| Compound | Space group | Theory | Interband ε2 (0.5 eV) | Interband ε2 (0.75 eV) | Interband ε2 (1 eV) | Interband ε2 (1.25 eV) | Interband ε2 (1.5 eV) | Interband ε2 (2 eV) |
|---|---|---|---|---|---|---|---|---|
| Ag2HfIn2Pd2Zr | P-4m2 | r²SCAN | 19 | 21 | 29 | 29 | 23 | 12 |